Simulation summary

Q: What does r²SCAN+rVV10 give for Sr8Bi4H2O [I4/mmm]?
A: The mean Bader atomic volume of strontium is 20.9 Å^3, the mean Bader atomic volume of bismuth is 58.5 Å^3, the mean Bader atomic volume of oxygen is 17.6 Å^3 and the mean Bader atomic volume of hydrogen is 11.8 Å^3.

Task: estimate the r2SCAN result for Sr2Au6InAl [C2/m].
Answer: mean Bader atomic volume of strontium 20.3 Å^3, mean Bader atomic volume of gold 28.5 Å^3, mean Bader atomic volume of indium 21.9 Å^3 and mean Bader atomic volume of aluminum 7.8 Å^3

Task: estimate the r2SCAN result for Cu2Si [C2/m].
Answer: mean Bader atomic volume of copper 11.5 Å^3 and mean Bader atomic volume of silicon 13.6 Å^3

Task: estimate the r²SCAN+U+rVV10 result for RbPbCuCl5 [C2/c].
Answer: mean Bader atomic volume of rubidium 29.0 Å^3, mean Bader atomic volume of lead 24.2 Å^3, mean Bader atomic volume of copper 13.9 Å^3 and mean Bader atomic volume of chlorine 34.2 Å^3

Task: estimate the r²SCAN+rVV10 result for C13H11ClF2N2O3 [P-1].
Answer: mean Bader atomic volume of carbon 8.4 Å^3, mean Bader atomic volume of hydrogen 6.3 Å^3, mean Bader atomic volume of oxygen 15.4 Å^3, mean Bader atomic volume of nitrogen 15.6 Å^3, mean Bader atomic volume of chlorine 29.1 Å^3 and mean Bader atomic volume of fluorine 14.6 Å^3

Q: What does r²SCAN+rVV10 give for C13H14ClNO2S2 [P2_1]?
A: The mean Bader atomic volume of carbon is 9.3 Å^3, the mean Bader atomic volume of hydrogen is 6.2 Å^3, the mean Bader atomic volume of oxygen is 16.7 Å^3, the mean Bader atomic volume of nitrogen is 10.6 Å^3, the mean Bader atomic volume of sulfur is 29.6 Å^3 and the mean Bader atomic volume of chlorine is 32.8 Å^3.

Q: What does r²SCAN+rVV10 give for Rb6ScSe4 [P6_3mc]?
A: The mean Bader atomic volume of rubidium is 33.6 Å^3, the mean Bader atomic volume of scandium is 12.3 Å^3 and the mean Bader atomic volume of selenium is 48.9 Å^3.

Q: What does r2SCAN give for EuYAl6(BO3)8 [C2]?
A: The mean Bader atomic volume of europium is 14.6 Å^3, the mean Bader atomic volume of yttrium is 12.3 Å^3, the mean Bader atomic volume of aluminum is 3.2 Å^3, the mean Bader atomic volume of boron is 1.4 Å^3 and the mean Bader atomic volume of oxygen is 12.7 Å^3.

Task: estimate the r²SCAN+U result for Ba3ZnPu2O9 [P-3m1].
Answer: mean Bader atomic volume of barium 23.2 Å^3, mean Bader atomic volume of zinc 8.9 Å^3, mean Bader atomic volume of plutonium 14.1 Å^3 and mean Bader atomic volume of oxygen 13.8 Å^3

Q: What does r2SCAN give for Ag2US3 [C2/m]?
A: The mean Bader atomic volume of silver is 21.0 Å^3, the mean Bader atomic volume of uranium is 19.8 Å^3 and the mean Bader atomic volume of sulfur is 25.4 Å^3.

Task: estimate the r2SCAN result for La4IrPtAg2 [P2/m].
Answer: mean Bader atomic volume of lanthanum 24.0 Å^3, mean Bader atomic volume of iridium 33.2 Å^3, mean Bader atomic volume of platinum 33.7 Å^3 and mean Bader atomic volume of silver 35.2 Å^3

Task: estimate the r²SCAN+rVV10 result for BaPtBi2 [Cmmm].
Answer: mean Bader atomic volume of barium 27.9 Å^3, mean Bader atomic volume of platinum 28.1 Å^3 and mean Bader atomic volume of bismuth 33.3 Å^3

Task: estimate the r2SCAN result for Mg6In2N [P4/mmm].
Answer: mean Bader atomic volume of magnesium 7.5 Å^3, mean Bader atomic volume of indium 52.1 Å^3 and mean Bader atomic volume of nitrogen 22.2 Å^3

Task: estimate the r2SCAN result for CaAgIn6 [Cmmm].
Answer: mean Bader atomic volume of calcium 14.7 Å^3, mean Bader atomic volume of silver 24.0 Å^3 and mean Bader atomic volume of indium 27.2 Å^3

Task: estimate the r²SCAN+rVV10 result for Rb2ThBr2Cl4 [I4/mmm].
Answer: mean Bader atomic volume of rubidium 30.6 Å^3, mean Bader atomic volume of thorium 19.9 Å^3, mean Bader atomic volume of bromine 39.9 Å^3 and mean Bader atomic volume of chlorine 34.6 Å^3

Q: What does r2SCAN give for RbLaNb2O7 [Imma]?
A: The mean Bader atomic volume of rubidium is 27.7 Å^3, the mean Bader atomic volume of lanthanum is 17.2 Å^3, the mean Bader atomic volume of niobium is 9.3 Å^3 and the mean Bader atomic volume of oxygen is 14.9 Å^3.

Task: estimate the r2SCAN result for La6FeNiIn2 [I4mm].
Answer: mean Bader atomic volume of lanthanum 27.1 Å^3, mean Bader atomic volume of iron 18.7 Å^3, mean Bader atomic volume of nickel 20.8 Å^3 and mean Bader atomic volume of indium 49.7 Å^3

Task: estimate the r2SCAN result for CaCuAl4 [Cmcm].
Answer: mean Bader atomic volume of calcium 13.4 Å^3, mean Bader atomic volume of copper 26.9 Å^3 and mean Bader atomic volume of aluminum 16.7 Å^3

Q: What does r2SCAN give for Ba2Ti11O24 [P1]?
A: The mean Bader atomic volume of barium is 25.6 Å^3, the mean Bader atomic volume of titanium is 6.9 Å^3 and the mean Bader atomic volume of oxygen is 13.4 Å^3.

Q: What does r²SCAN+U give for Sr4CaYCu4Co2O14 [C2/m]?
A: The mean Bader atomic volume of strontium is 16.2 Å^3, the mean Bader atomic volume of calcium is 10.9 Å^3, the mean Bader atomic volume of yttrium is 11.8 Å^3, the mean Bader atomic volume of copper is 9.7 Å^3, the mean Bader atomic volume of cobalt is 10.7 Å^3 and the mean Bader atomic volume of oxygen is 13.4 Å^3.

Q: What does r²SCAN+rVV10 give for C18H30N4O8S2 [P-1]?
A: The mean Bader atomic volume of carbon is 8.1 Å^3, the mean Bader atomic volume of hydrogen is 5.9 Å^3, the mean Bader atomic volume of oxygen is 17.4 Å^3, the mean Bader atomic volume of nitrogen is 11.9 Å^3 and the mean Bader atomic volume of sulfur is 16.6 Å^3.

Q: What does r2SCAN give for Y2ScZrO [P4/mmm]?
A: The mean Bader atomic volume of yttrium is 19.7 Å^3, the mean Bader atomic volume of scandium is 16.7 Å^3, the mean Bader atomic volume of zirconium is 39.4 Å^3 and the mean Bader atomic volume of oxygen is 13.3 Å^3.

Task: estimate the r²SCAN+rVV10 result for C16H12N2S2 [P2_1/m].
Answer: mean Bader atomic volume of carbon 10.0 Å^3, mean Bader atomic volume of hydrogen 6.1 Å^3, mean Bader atomic volume of nitrogen 13.6 Å^3 and mean Bader atomic volume of sulfur 24.2 Å^3

Task: estimate the r2SCAN result for ScHfTa2C4 [P2/m].
Answer: mean Bader atomic volume of scandium 8.8 Å^3, mean Bader atomic volume of hafnium 11.0 Å^3, mean Bader atomic volume of tantalum 10.8 Å^3 and mean Bader atomic volume of carbon 13.0 Å^3

Task: estimate the r2SCAN result for Sc4ON [Imma].
Answer: mean Bader atomic volume of scandium 13.9 Å^3, mean Bader atomic volume of oxygen 12.8 Å^3 and mean Bader atomic volume of nitrogen 15.3 Å^3

Q: What does r²SCAN+rVV10 give for BiCdSe2Br [Pnma]?
A: The mean Bader atomic volume of bismuth is 24.7 Å^3, the mean Bader atomic volume of cadmium is 17.6 Å^3, the mean Bader atomic volume of selenium is 29.9 Å^3 and the mean Bader atomic volume of bromine is 33.1 Å^3.

Q: What does r2SCAN give for RbCuCoSe3 [P2_1/m]?
A: The mean Bader atomic volume of rubidium is 27.8 Å^3, the mean Bader atomic volume of copper is 12.8 Å^3, the mean Bader atomic volume of cobalt is 10.5 Å^3 and the mean Bader atomic volume of selenium is 28.5 Å^3.

Q: What does r2SCAN give for MgHf3Pd12 [P4/mmm]?
A: The mean Bader atomic volume of magnesium is 5.6 Å^3, the mean Bader atomic volume of hafnium is 12.4 Å^3 and the mean Bader atomic volume of palladium is 17.3 Å^3.

Task: estimate the r²SCAN+U result for Rb2KCeF6 [P21/c].
Answer: mean Bader atomic volume of rubidium 27.4 Å^3, mean Bader atomic volume of potassium 19.6 Å^3, mean Bader atomic volume of cerium 18.3 Å^3 and mean Bader atomic volume of fluorine 19.1 Å^3

Task: estimate the r²SCAN+rVV10 result for Ga2GeTe4 [I-4].
Answer: mean Bader atomic volume of gallium 18.4 Å^3, mean Bader atomic volume of germanium 25.7 Å^3 and mean Bader atomic volume of tellurium 42.1 Å^3

Task: estimate the r2SCAN result for GaOF [P2_1/c].
Answer: mean Bader atomic volume of gallium 7.8 Å^3, mean Bader atomic volume of oxygen 14.1 Å^3 and mean Bader atomic volume of fluorine 13.3 Å^3

Task: estimate the r2SCAN result for V12WGe3 [Pmmm].
Answer: mean Bader atomic volume of vanadium 11.6 Å^3, mean Bader atomic volume of tungsten 21.3 Å^3 and mean Bader atomic volume of germanium 18.4 Å^3